Simulation summary

compound; space group; functional; result; experiment
Zr2TiPt4Sb4; I-42m, No. 121; r2SCAN shifted to the HSE06 gap; "refractive index in the long-wavelength limit 3.89; high-frequency relative permittivity 15.1; n(589 nm) 5.45; Δn(λ → ∞) 0.069; optical anisotropy Δn (589 nm) 0.304; photon energy at which the direct absorption coefficient reaches 1 μm⁻¹ 1.98 eV"; -
Cr3SBr7; P3m1, No. 156; r2SCAN+U+rVV10 shifted to the HSE06 gap; "refractive index in the long-wavelength limit 2.28; high-frequency relative permittivity 5.18; n(589 nm) 2.46; Δn(λ → ∞) 0.132; optical anisotropy Δn (589 nm) 0.178; photon energy at which the direct absorption coefficient reaches 1 μm⁻¹ 2.78 eV"; -
TlRuCl6; C2/c, No. 15; r2SCAN+rVV10 shifted to the HSE06 gap; "refractive index in the long-wavelength limit 3.23; high-frequency relative permittivity 10.4; n(589 nm) 2.27; Δn(λ → ∞) 0.297; optical anisotropy Δn (589 nm) 0.321; photon energy at which the direct absorption coefficient reaches 1 μm⁻¹ 0.66 eV"; -
Rb4LiPu3O12; Fmm2; r2SCAN shifted to the HSE06 gap; "refractive index in the long-wavelength limit 2.12; high-frequency relative permittivity 4.48; n(589 nm) 2.27; Δn(λ → ∞) 0.055; optical anisotropy Δn (589 nm) 0.145; photon energy at which the direct absorption coefficient reaches 1 μm⁻¹ 2.58 eV"; -
MgMn4O8; Pc, No. 7; r2SCAN+U shifted to the HSE06 gap; "refractive index in the long-wavelength limit 2.23; high-frequency relative permittivity 4.97; n(589 nm) 2.37; Δn(λ → ∞) 0.120; optical anisotropy Δn (589 nm) 0.136; photon energy at which the direct absorption coefficient reaches 1 μm⁻¹ 2.56 eV"; -
MgAl6O10; Cm; r2SCAN shifted to the HSE06 gap; "refractive index in the long-wavelength limit 1.68; high-frequency relative permittivity 2.82; n(589 nm) 1.69; Δn(λ → ∞) 0.009; optical anisotropy Δn (589 nm) 0.008; Abbe value 79"; MgAl6O10 (spinel, Fd-3m): refractive index = 1.7266 (at 589 nm, synthetic)
AgCr3O8; C2/m, No. 12; r2SCAN+U shifted to the HSE06 gap; "refractive index in the long-wavelength limit 2.41; high-frequency relative permittivity 5.82; n(589 nm) 2.71; Δn(λ → ∞) 0.214; optical anisotropy Δn (589 nm) 0.398; photon energy at which the direct absorption coefficient reaches 1 μm⁻¹ 2.43 eV"; -
Mn2Si(P2O7)2; C2/c; r2SCAN+U shifted to the HSE06 gap; "refractive index in the long-wavelength limit 1.60; high-frequency relative permittivity 2.56; n(589 nm) 1.61; Δn(λ → ∞) 0.028; optical anisotropy Δn (589 nm) 0.029; Abbe value 75"; -
CuMgF6; R-3, No. 148; r2SCAN shifted to the HSE06 gap; "refractive index in the long-wavelength limit 2.06; high-frequency relative permittivity 4.24; n(589 nm) 2.84; Δn(λ → ∞) 0.480; optical anisotropy Δn (589 nm) 1.712; photon energy at which the direct absorption coefficient reaches 1 μm⁻¹ 1.95 eV"; -
C11H15N5O2; P-1; r2SCAN+rVV10 shifted to the HSE06 gap; "refractive index in the long-wavelength limit 1.72; high-frequency relative permittivity 2.97; n(589 nm) 1.76; Δn(λ → ∞) 0.310; optical anisotropy Δn (589 nm) 0.358; Abbe value 25"; -
KLiCdSe2; P3m1, No. 156; r2SCAN+rVV10 shifted to the HSE06 gap; "refractive index in the long-wavelength limit 2.19; high-frequency relative permittivity 4.78; n(589 nm) 2.39; Δn(λ → ∞) 0.016; optical anisotropy Δn (589 nm) 0.072; photon energy at which the direct absorption coefficient reaches 1 μm⁻¹ 2.16 eV"; -
Bi3AsSe3; P21/m, No. 11; r2SCAN+rVV10 shifted to the HSE06 gap; "refractive index in the long-wavelength limit 5.45; high-frequency relative permittivity 29.7; n(589 nm) 4.01; Δn(λ → ∞) 0.443; optical anisotropy Δn (589 nm) 0.377; photon energy at which the direct absorption coefficient reaches 1 μm⁻¹ 0.82 eV"; -
Al2SbAs; P-4m2, No. 115; r2SCAN+rVV10 shifted to the HSE06 gap; "refractive index in the long-wavelength limit 3.02; high-frequency relative permittivity 9.14; n(589 nm) 3.37; Δn(λ → ∞) 0.037; optical anisotropy Δn (589 nm) 0.025; photon energy at which the direct absorption coefficient reaches 1 μm⁻¹ 1.72 eV"; -
RaY2CoO5; Immm, No. 71; r2SCAN+U shifted to the HSE06 gap; "refractive index in the long-wavelength limit 2.04; high-frequency relative permittivity 4.14; n(589 nm) 2.08; Δn(λ → ∞) 0.019; optical anisotropy Δn (589 nm) 0.023; Abbe value 35"; -
Cu3(P2O7)2; P-1; r2SCAN shifted to the HSE06 gap; "refractive index in the long-wavelength limit 2.21; high-frequency relative permittivity 4.89; Δn(λ → ∞) 0.304; optical anisotropy Δn (589 nm) 2.208; photon energy at which the direct absorption coefficient reaches 1 μm⁻¹ 1.87 eV; theoretical absorption onset energy minus bandgap 0.04 eV"; -
Cu3MgScSe4; P-43m; r2SCAN shifted to the HSE06 gap; "refractive index in the long-wavelength limit 2.50; high-frequency relative permittivity 6.27; n(589 nm) 2.73; photon energy at which the direct absorption coefficient reaches 1 μm⁻¹ 2.44 eV; theoretical absorption onset energy minus bandgap 0.02 eV; photon energy at which the direct absorption coefficient reaches 10 μm⁻¹ 3.46 eV"; -
CsVO2(NO3)2; P212121, No. 19; r2SCAN shifted to the HSE06 gap; "refractive index in the long-wavelength limit 1.72; high-frequency relative permittivity 2.97; n(589 nm) 1.77; Δn(λ → ∞) 0.090; optical anisotropy Δn (589 nm) 0.069; Abbe value 20"; -
Ba2SrTe3; Immm, No. 71; r2SCAN+rVV10 shifted to the HSE06 gap; "refractive index in the long-wavelength limit 2.33; high-frequency relative permittivity 5.42; n(589 nm) 2.53; Δn(λ → ∞) 0.003; optical anisotropy Δn (589 nm) 0.007; photon energy at which the direct absorption coefficient reaches 1 μm⁻¹ 2.78 eV"; -
InBrCl4; C2/c; r2SCAN+rVV10 shifted to the HSE06 gap; "refractive index in the long-wavelength limit 1.84; high-frequency relative permittivity 3.37; n(589 nm) 1.90; Δn(λ → ∞) 0.495; optical anisotropy Δn (589 nm) 0.579; Abbe value 19"; -
Cs2Pd4U6S17; P4/mnc; r2SCAN shifted to the HSE06 gap; "refractive index in the long-wavelength limit 2.75; high-frequency relative permittivity 7.57; n(589 nm) 3.45; Δn(λ → ∞) 0.090; optical anisotropy Δn (589 nm) 0.211; photon energy at which the direct absorption coefficient reaches 1 μm⁻¹ 1.78 eV"; -
C13H15FN2O2; C2/c; r2SCAN+rVV10 shifted to the HSE06 gap; "refractive index in the long-wavelength limit 1.87; high-frequency relative permittivity 3.51; n(589 nm) 2.00; Δn(λ → ∞) 0.582; optical anisotropy Δn (589 nm) 0.707; Abbe value 6.2"; -
Bi2Se3 (bismuth triselenide); C2/m, No. 12; r2SCAN+rVV10 shifted to the HSE06 gap; "refractive index in the long-wavelength limit 3.78; high-frequency relative permittivity 14.3; n(589 nm) 5.00; Δn(λ → ∞) 0.243; optical anisotropy Δn (589 nm) 0.841; photon energy at which the direct absorption coefficient reaches 1 μm⁻¹ 1.49 eV"; Bi2Se3 (R-3m): electronic permittivity = 29 (in the basal plane, 298 K, from oscillator fit, free-carrier term separated, infrared reflectance)
AgCu2PS4; Pmn21, No. 31; r2SCAN shifted to the HSE06 gap; "refractive index in the long-wavelength limit 2.66; high-frequency relative permittivity 7.09; n(589 nm) 2.87; Δn(λ → ∞) 0.051; optical anisotropy Δn (589 nm) 0.064; photon energy at which the direct absorption coefficient reaches 1 μm⁻¹ 2.68 eV"; -
YbFeOSe; P63mc; r2SCAN shifted to the HSE06 gap; "refractive index in the long-wavelength limit 3.20; high-frequency relative permittivity 10.2; n(589 nm) 2.79; Δn(λ → ∞) 0.186; optical anisotropy Δn (589 nm) 0.474; photon energy at which the direct absorption coefficient reaches 1 μm⁻¹ 1.52 eV"; -
TlIrF6; R-3m, No. 166; r2SCAN shifted to the HSE06 gap; "refractive index in the long-wavelength limit 1.86; high-frequency relative permittivity 3.44; n(589 nm) 1.82; Δn(λ → ∞) 0.132; optical anisotropy Δn (589 nm) 0.304; photon energy at which the direct absorption coefficient reaches 1 μm⁻¹ 1.72 eV"; -
CsPO2N2H4; P43212, No. 96; r2SCAN shifted to the HSE06 gap; "refractive index in the long-wavelength limit 1.61; high-frequency relative permittivity 2.59; n(589 nm) 1.62; Δn(λ → ∞) 0.010; optical anisotropy Δn (589 nm) 0.010; Abbe value 67"; -
Cs2VCl4F2; C2/m, No. 12; r2SCAN+U+rVV10 shifted to the HSE06 gap; "refractive index in the long-wavelength limit 1.71; high-frequency relative permittivity 2.93; n(589 nm) 1.75; Δn(λ → ∞) 0.075; optical anisotropy Δn (589 nm) 0.094; Abbe value 25"; -
LiAg2CuBr4; Pmn21, No. 31; r2SCAN+rVV10 shifted to the HSE06 gap; "refractive index in the long-wavelength limit 1.92; high-frequency relative permittivity 3.67; n(589 nm) 1.98; Δn(λ → ∞) 0.039; optical anisotropy Δn (589 nm) 0.048; photon energy at which the direct absorption coefficient reaches 1 μm⁻¹ 2.78 eV"; -
olivine Tm2ZnS4; -; r2SCAN shifted to the HSE06 gap; "refractive index in the long-wavelength limit 2.32; high-frequency relative permittivity 5.39; n(589 nm) 2.43; Δn(λ → ∞) 0.012; optical anisotropy Δn (589 nm) 0.015; Abbe value 17"; -
KVO2(IO3)2·H2O; P212121, No. 19; r2SCAN shifted to the HSE06 gap; "refractive index in the long-wavelength limit 1.91; high-frequency relative permittivity 3.65; n(589 nm) 1.96; Δn(λ → ∞) 0.087; optical anisotropy Δn (589 nm) 0.092; Abbe value 26"; -
Th3WN6; Cmc21, No. 36; r2SCAN shifted to the HSE06 gap; "refractive index in the long-wavelength limit 2.60; high-frequency relative permittivity 6.75; n(589 nm) 2.73; Δn(λ → ∞) 0.050; optical anisotropy Δn (589 nm) 0.057; Abbe value 16"; -
NaAg2ScBr6; R3; r2SCAN+rVV10 shifted to the HSE06 gap; "refractive index in the long-wavelength limit 1.98; high-frequency relative permittivity 3.92; n(589 nm) 2.05; Δn(λ → ∞) 0.009; optical anisotropy Δn (589 nm) 0.009; Abbe value 19"; -